Calculated properties

HSE06 predicts that a native oxygen interstitial in non-crystalline Al<sub>2</sub>O<sub>3</sub> (remark: this method failed its lab check; a learned potential made the glass) has a CTL standard deviation across sites, (+1/0), relative to E<sub>VBM</sub> of 0.50 eV, a CTL standard deviation across sites, (0/-1), relative to E<sub>VBM</sub> of 0.31 eV, a CTL standard deviation across sites, (-1/-2), relative to E<sub>VBM</sub> of 0.26 eV and a CTL standard deviation across sites, (0/-2), relative to E<sub>VBM</sub> of 0.13 eV.

HSE06 gives titanium on the tantalum site in non-crystalline Ta<sub>2</sub>O<sub>5</sub> (remark: this method failed its lab check; a learned potential made the glass; the carrier often lies away from the defect) a CTL standard deviation across sites, (-2/-3), relative to E<sub>VBM</sub> of 0.21 eV and a CTL standard deviation across sites, (-1/-3), relative to E<sub>VBM</sub> of 0.11 eV.

HSE06 gives indium on the gallium site in non-crystalline Ga<sub>2</sub>O<sub>3</sub> (remark: this method failed its lab check; a learned potential made the glass; often metastable) a CTL standard deviation across sites, (0/-2), relative to E<sub>VBM</sub> of 0.27 eV.